DFT results

r²SCAN+U predicts that Na5MoO5 (space group #12) has a conduction-band effective mass at 7° from the c axis of 15 mₑ, an electron effective mass along b of 27 mₑ and an electron effective mass m* along a direction tilted 7° from the reciprocal axis a* of 35 mₑ. vdW-DF-cx gives delta′-LiAl3 (space group Pm-3m) an elastic tensor component C33 of 134 GPa, an elastic tensor component C44 of 40.1 GPa and an elastic tensor component C66 of 40.1 GPa. r²SCAN+U gives Cu2MgF6 (space group Pnnm) a Cu 3d PDOS per atom integrated over occupied states of 9.1, an occupied Cu 3d band centre relative to the VBM of -2.72 eV, a F 2p PDOS per atom integrated over occupied states of 5.8 and an occupied F 2p band centre relative to the VBM of -2.94 eV. GFN1-xTB (tight binding) predicts that 6H-SiC (space group P63mc) (+1% biaxial strain in the (10-10) plane) has an E(ε) − E(0) of 3.145 meV atom⁻¹ and a mean in-plane stress σ∥ (positive = tensile) of 4.412 GPa. DFT (r2SCAN) gives TiNb6Rh2 (space group C2/m) (remark: metallic, and in good metals electrons carry most of the heat) a K/G of 2.82, a longitudinal sound velocity of 5.67 km/s, a transverse elastic wave velocity vt of 2.78 km/s, an average acoustic velocity of 3.12 km/s, a θ_Debye of 363 K and an amorphous limit of the lattice thermal conductivity of 0.95 W m⁻¹ K⁻¹. DFT (r2SCAN) gives Ba5Y2Al2ZrO13 (space group #194) an energy above the ground-state hull of 15 meV atom⁻¹, a cohesive energy per atom of 6.36 eV atom⁻¹ and a volumetric mass density of 5.22 g cm⁻³. DFT (r2SCAN) predicts that the (010) surface of Ba(ClO3)2 (space group #43) has a γ_surf of 0.24 J/m2. r²SCAN + SOC predicts that conduction-band electrons in AlF3 (space group #204) has a thermopower S with 1e+18 carriers/cm³ at 900 K of -560 μV/K, a thermopower S with 1e+19 carriers/cm³ at 900 K of -363 μV/K and a thermopower S with 1e+20 carriers/cm³ at 900 K of -177 μV/K. DFT (r2SCAN) predicts that tolovkite (IrSbS) (space group P213) (at 600 K) has a median MFP of heat-carrying phonons of 64 nm, a median vg of heat-carrying phonons of 2.7 km/s and a median relaxation time of heat-carrying phonons of 22 ps. DFT (r2SCAN) gives FeCo4Al3 (space group P4/mmm) an elastic shear modulus of 122 GPa and a Young's modulus E of 299 GPa. DFT (LDA) predicts that hexagonal delafossite ScCuO2 has a calculated E_gap of 2.37 eV. As measured, ScCuO2 (phase not stated) has a band gap of 3.5 eV. r²SCAN+U predicts that CaLaCoNbO6 (space group #7) has a TN of 16 K, a T_ord (mean field) of 23 K, a θCW of -24 K, a magnon band width of 4.0 meV and a spin-wave velocity along the fastest direction of 2.8 km/s. r²SCAN+rVV10 predicts that rhombohedral lanthanum aluminate (0001) with a hexagonal CoSn(0001) overlayer has a shortest interfacial contact distance of 2.00 Å and an interface dipole potential of 1.78 eV. DFT (r2SCAN) predicts that Ir2AgZn5 (space group #139) (+0.5% uniaxial strain along [100]) has a mean density of states in a window of roughly ±0.2 eV centred on EF of 0.385 states/eV per atom, an E(ε) − E(0) of 0.244 meV atom⁻¹ and an axial stress under uniaxial loading (tensile positive) of 0.845 GPa. DFT (PBEsol) predicts that CuInAl3GaSe8 (space group #160) has a formation energy from the elements of -0.65 eV atom⁻¹. DFT (PBEsol) predicts that SrAuIn2Ge (space group #107) (+1% uniaxial strain along [110], other dimensions held) has a lowest zone-centre optic mode frequency (negative when imaginary) of 51.56 1/cm. r²SCAN + SOC predicts that Cs3ClF6 (space group Immm) has an electronic band gap at the r2SCAN+SOC level of 2.80 eV. r²SCAN+rVV10 predicts that the (110) surface of Ga2SiTe (space group #122) (outermost layer Ga, subsurface SiTe, from the bulk band edges) has a surface EA of 3.88 eV. r²SCAN+rVV10 predicts that HgGaPaBr6 (space group #163) has a main component Vzz of the EFG tensor at Ga of 0.168 ×10²¹ V/m², a Ga quadrupolar asymmetry parameter ηQ of 0.00, an absolute value of the nuclear quadrupole coupling constant of gallium of 0.696 MHz, a Ga NQR frequency ν_NQR (highest line) of 0.348 MHz, a main component Vzz of the EFG tensor at Pa of 2.42 ×10²¹ V/m² and a Pa quadrupolar asymmetry parameter ηQ of 0.00. diffusion Monte Carlo on cohesion (with LDA's fixed nodes) predicts that Sr2(CN2)F2 (space group #164) has an atomisation energy per atom calculated with diffusion QMC of 5.56 eV atom⁻¹. DFT (r2SCAN) gives Cs3Be2PaO6 (space group P-3m1) a bulk modulus (K) of 44.1 GPa. DFT (r2SCAN) gives Pd6Ga2Al (space group #136) a 400–700 nm absorption cross section per volume of a sphere in water in the small-particle limit of 24 μm²/μm³ and a 700–1350 nm absorption cross section per volume of a sphere in water in the small-particle limit of 4.5 μm²/μm³. r²SCAN, harmonic gives AgZn2F5 (space group #63) a maximum phonon frequency (r2SCAN) of 490 1/cm, a minimum r2SCAN phonon frequency at cell-doubling zone-boundary points (negative if imaginary) of 26 1/cm, a ratio of the frequencies just above and just below the lowest phonon gap in r2SCAN (1 for a gapless spectrum) of 1, an RMS displacement of F along one axis at 0 K (r2SCAN) of 0.0673 Å, a fluorine phonon band centre ωav from r2SCAN of 270.4 1/cm and a mean force constant of F (r2SCAN) of 99 N/m. r²SCAN+D3(BJ) predicts that SrBi2HfO6 (space group #146) has a formation energy from the elements of -2.41 eV atom⁻¹.